Simulation summary

Crystal  Symmetry  Functional  Calculated energy band gap [eV]
Hf2S2SeTe  Pm  HSE06  0.52
Ba2InSnS5  Cmc2_1  HSE06  0.00